When the strontium indium phosphide SrIn₂P₂ [P6₃/mmc, hexagonal] is calculated with r²SCAN+rVV10, the vibrational entropy (50 K) is 21.5 J/(mol K), the vibrational entropy (100 K) is 62.0 J/(mol K), the vibrational entropy (200 K) is 127.0 J/(mol K), the vibrational entropy (298 K) is 171.5 J/(mol K), the vibrational entropy (600 K) is 255.5 J/(mol K) and the vibrational entropy (1000 K) is 318.5 J/(mol K).
When Rb3AuGe4 [Pmmn] is calculated with r²SCAN, the vibrational entropy (50 K) is 88.8 J/(mol K), the vibrational entropy (100 K) is 185.6 J/(mol K), the vibrational entropy (200 K) is 308.0 J/(mol K), the vibrational entropy (298 K) is 384.0 J/(mol K), the vibrational entropy (600 K) is 521.6 J/(mol K) and the vibrational entropy (1000 K) is 623.2 J/(mol K).
When Rb2LiFeF6 [Fm-3m] is calculated with r²SCAN+U, the vibrational entropy (50 K) is 24 J/(mol K), the vibrational entropy (100 K) is 83 J/(mol K), the vibrational entropy (200 K) is 195 J/(mol K), the vibrational entropy (298 K) is 279 J/(mol K), the vibrational entropy (600 K) is 442 J/(mol K) and the vibrational entropy (1000 K) is 567 J/(mol K).
When EuAl₃(BO₃)₄ [C2, monoclinic] is calculated with r²SCAN, the vibrational entropy (50 K) is 10 J/(mol K), the vibrational entropy (100 K) is 44 J/(mol K), the vibrational entropy (200 K) is 140 J/(mol K), the vibrational entropy (298 K) is 242 J/(mol K), the vibrational entropy (600 K) is 492 J/(mol K) and the vibrational entropy (1000 K) is 718 J/(mol K).